Compound & Symmetry & Case & Theory & Remark & Result \\
\hline
monoclinic IrSiS & P2$_1$/c, monoclinic & interstitial H, growth conditions giving the lowest defect formation energy & r2SCAN with HSE06 band edges & further charges may be stable & energy of formation for net charge +1 with the electron chemical potential at the VBM 0.80 eV; energy of formation for net charge 0 with the electron chemical potential at the VBM 2.16 eV; energy of formation for net charge -1 with the electron chemical potential at the VBM 3.49 eV \\
orthorhombic RuSbTe$_4$ & Pca2$_1$, orthorhombic & - & r2SCAN+rVV10 & - & crystallographic density D$_x$ 7.38 g/cm^3; decomposition energy (negative if stable) 73 meV atom⁻¹; energy of cohesion 3.44 eV/atom; DOS at the Fermi level 0.25 per eV per atom \\